Compound & Space group & Case & Method & Remark & Result \\
\hline
C11H16N3O8P & P-1 & - & r2SCAN+rVV10 shifted to the HSE06 gap & - & direct absorption onset at α = 1 μm⁻¹ 2.97 eV; calculated optical absorption onset relative to E_g 0.00 eV; direct absorption onset at α = 10 μm⁻¹ 2.99 eV; α_dir(589 nm) 0.00 per μm; theoretical maximum power conversion efficiency of a 0.5 μm thick solar cell from direct absorption 4.9 % \\
Hg₂GeO₄ & Fddd, No. 70 & - & r2SCAN & - & α_e 1.66; electron polaron binding energy 67 meV; polaronic electron mass 0.57 m₀; mean LO phonon frequency ω_LO 40 meV \\
Ta₂NiS₄ & P3̄m1, No. 164 & - & r2SCAN+rVV10 & - & worst-axis resistivity scaling figure of merit ρ_0 × λ 561 ×10⁻¹⁶ Ω m² \\
ZnAl2Se4 & I-4 & at 600 K & r2SCAN & - & median MFP of heat-carrying phonons 57 nm; median speed of heat-carrying phonons 2.4 km/s; thermal-conductivity-weighted median phonon lifetime 22 ps \\
Mg5Ge2Bi2 & Cmce & - & r2SCAN & - & unsigned quadrupole coupling constant (QCC) of Bi 569 MHz; highest pure quadrupole resonance frequency of bismuth 94.7 MHz \\
CoSb₂F₁₂ & P1̄, No. 2 & - & r2SCAN+U+rVV10 & - & 45 component of the elastic stiffness tensor in Voigt notation 0.5 GPa; 46 component of the elastic stiffness tensor in Voigt notation -0.5 GPa; 56 component of the elastic stiffness tensor in Voigt notation -5.4 GPa \\
Mn₃Pd₉Ga₃Al & P4/mmm, No. 123 & - & r2SCAN & - & volume 14.6 Å³ per atom \\
Ge–P–Se–S glass (39 at.% Ge, 12 at.% P, 27 at.% Se and 22 at.% S) & - & - & r2SCAN+rVV10 & a learned potential made the glass & material density 3.94 g/cm^3 \\
ScAgZnAl & F4̄3m, No. 216 & - & PBEsol & - & lowest optical phonon frequency at Γ (imaginary shown as negative) 121.7 cm-1 \\
MgPd₄Au & Cmmm, No. 65 & - & r2SCAN & - & volume 15.5 Å³ per atom \\
CaY₂O₄ & Fd3̄m, No. 227 & - & r2SCAN & - & calculated band gap 4.80 eV \\
Sr₅Bi₂OSe & P4/mmm, No. 123 & - & r2SCAN & - & E_form -1.82 eV per atom \\
NaCmTe₂ & R3̄m, No. 166 & - & r2SCAN+rVV10 & - & occupation number n_6d per Cm atom 1.9; occupation number n_5f per Cm atom 7.1; centre of the filled Cm 5f band with respect to the valence band maximum -3.16 eV; per-atom electron population of the occupied Te(5s) states 1.7; mean energy of the filled tellurium 5s states measured from the valence band edge -10.15 eV; per-atom electron population of the occupied Te(5p) states 4.7 \\
In2Se3-oct/SbI₃ van der Waals heterostructure & - & - & r2SCAN+rVV10 & - & areal binding energy 11.00 meV Å⁻²; d_interlayer 3.591 Å; interfacial dipole 0.113 eV \\
Bi2W2O9 & Pbcn & neutral O vacancy, site 8d at 0.25 0.01 0.41, O-rich & r2SCAN & - & formation enthalpy 3.89 eV \\
InAlSe3 & C2/m & at 1.5 GPa & r2SCAN+D3(BJ) & without LO-TO splitting & top zone-centre optical mode 398 cm-1 \\